First-principles data

Nb2Si (332) (I4/mcm) by r2SCAN meta-GGA => work function 4.19 eV